Computed values

According to r2SCAN meta-GGA, FeMn₂ (space group I4/mmm) has a shear modulus of elasticity of 40 GPa and a Young's modulus E of 106 GPa.
According to r2SCAN meta-GGA, Cu₂YTbO₄ (space group P3̄m1) has an enthalpy of formation of -2.59 eV atom⁻¹.
According to r2SCAN meta-GGA, the Fe₂YbGe₂(101) surface (space group I4/mmm) (terminated by half a layer of Yb over Fe) has a work function φ of 3.36 eV.
According to DFT (PBEsol), Ti₃S (space group R3̄c) has a lowest Γ-point phonon frequency excluding acoustic modes (imaginary reported as negative) of 46.25 cm⁻¹.
At the r2SCAN meta-GGA level, Nb3Pd4C3 (space group P4/nmm) shows a crystallographic density Dx of 9.47 g/cc, an energy relative to competing phases of 97 meV atom⁻¹, an E_coh per atom of 6.21 eV atom⁻¹ and an electronic DOS g(EF) of 0.61 per eV per atom.
At the AM05 level, Sn₃BaS₄ (space group Cmmm) shows a VRH shear modulus G of 26.95 GPa, a VRH Young's modulus of 69.24 GPa, a polycrystalline Poisson's ratio ν (Hill average) of 0.285, a longitudinal wave velocity of the polycrystalline aggregate of 4.291 km s⁻¹, a polycrystalline transverse sound velocity of 2.354 km s⁻¹ and a Debye temperature (elastic) of 261.9 K.
At the r²SCAN+U+rVV10 level, VHgSbCl₆ (space group P312) shows a Sb 5p electron count per atom (filled states) of 1.9, a Cl 3p electron count per atom (filled states) of 5.4 and a Cl 3p-band center vs. VBM (occupied states) of -3.28 eV.
At the DFT-LDA level, the Ru₅V₇(010) surface (space group Cmmm) (d_slab = 6.3 Å) shows a work function φ of 5.00 eV.
At the r2SCAN meta-GGA level, Ca on BP(110) shows a specific interfacial energy of -1.67 J/m^2.
According to r2SCAN meta-GGA, Cu₈K₃Se₆ (space group C2/m) has a real relative permittivity (n² − k²) at 633 nm of 7.5 and an ε2 at 633 nm of 3.2.
At the r2SCAN meta-GGA level, GaY₃O₆ (space group R3) shows a polycrystalline transverse sound velocity of 3.443 km s⁻¹ and a Debye temperature (elastic) of 486.6 K.
At the r2SCAN meta-GGA level, the C_La defect in hexagonal lanthana (space group P3̄m1) (remark: C_La can rearrange into a lower defect) shows a metastable donor level (1+/0) above Ev of 3.94 eV, a metastable acceptor level (0/1−) above Ev of 2.51 eV and a metastable double acceptor level (1−/2−) above Ev of 3.41 eV.